orthorhombic BaGeH in Cmcm | r2SCAN+rVV10 | volume of the unit cell 286.8 Å³ | number of atoms in the cell 12
orthorhombic Zr4LiCu in Cmmm | PBEsol | volume of the unit cell (12 atoms) 229.4 Å³ | volume per atom 19.12 Å³
Co2Cu in P4/mmm | PBE | unit cell volume 41.18 Å³ | number of atoms in the cell 3 | volume per atom 13.73 Å³
AgCuAl2 in P63mc | TM | unit-cell volume (Z = 2) 120.6 Å³
orthorhombic NaCaBr3Cl2 in Pnma | r²SCAN | volume of the unit cell (Z = 4) 880.0 Å³
LaScCu4 in P6/mmm | r²SCAN | unit-cell volume (6 atoms) 107.8 Å³ | volume per atom 17.96 Å³
A-type Sc2O3 | PBE | unit cell volume (5 atoms) 55.93 Å³
orthorhombic CaCdCu4O6 in Pmm2 | MACE-MPA-0 (machine-learned potential) | unit cell volume (Z = 1) 152.2 Å³
tetragonal MoRh4 in I4/mmm | HSE06 | volume of the unit cell (Z = 2) 138.5 Å³ | volume per atom 13.85 Å³
cubic NiGe2 in Fm-3m | r²SCAN | volume of the conventional unit cell (Z = 4) 183.0 Å³
tetragonal BSi2As in I-42d | r²SCAN | unit cell volume 259.6 Å³ | number of formula units Z 4
rhombohedral Ba2PtAu in R3m | PBEsol | unit cell volume (hexagonal axes, 12 atoms) 456.3 Å³
orthorhombic Na2MgTe2 in Cmc21 | r²SCAN | volume of the unit cell 609.8 Å³ | number of formula units Z 4
YMgTe2 in P-3m1 | vdW-DF-cx | unit cell volume 330.4 Å³ | number of atoms in the cell 12
hexagonal AlN in P-6m2 | r2SCAN+rVV10 | volume of the conventional unit cell (4 atoms) 47.40 Å³ | volume per atom 11.85 Å³
monoclinic MgSn2Cl6 in C2/m | r2SCAN+rVV10 | cell volume 474.3 Å³ | number of atoms in the cell 18 | volume per atom 26.35 Å³
Th2In in I4/mcm | r2SCAN+D3(BJ)-ATM | volume of the unit cell (Z = 4) 364.9 Å³ | volume per atom 30.41 Å³
SrRuGa3 in I4mm | r²SCAN | volume of the unit cell (10 atoms) 203.8 Å³
rhombohedral TiTaC in R3m | r²SCAN | unit cell volume (hexagonal axes) 121.7 Å³ | number of formula units Z 3
rutile IrO2 | PET-OMAD-S (machine-learned potential) | volume of the unit cell 63.15 Å³ | number of atoms in the cell 6
C14 MgZn2 | MACE-MPA-0 (machine-learned potential) | conventional cell volume (12 atoms) 198.5 Å³ | volume per atom 16.55 Å³
trigonal Hf2MoSiC4 in P3m1 | AM05 | unit-cell volume (8 atoms) 107.9 Å³ | volume per atom 13.48 Å³
In2AsSb in P-4m2 | PET-OMAD-S (machine-learned potential) | volume of the conventional unit cell 98.10 Å³ | number of atoms in the cell 4 | volume per atom 24.52 Å³
Ag2BiAsSe4 in Imma | PET-MAD-S 1.6 (machine-learned potential) | unit-cell volume (Z = 4) 746.0 Å³